First-principles data

With DFT-r2SCAN, we obtain for S3 Sb1 Sn1 Tl1 (space group Cc, monoclinic) a magnetic moment of 0.00 μB/formula unit.